Compound; Symmetry; Functional; hot-electron lifetime at 2 eV (G0W0) [fs]; G0W0 electron inelastic mean free path at 2 eV [nm]; G0W0 electron inelastic mean free path at 5 eV [nm]; G0W0 hole lifetime at 2 eV [fs]; G0W0 hole inelastic mean free path at 2 eV [nm]
ZrPd6Zn; P4/mmm, #123; G₀W₀@r2SCAN; 13.4; 3.1; 2.0; 4.6; 0.9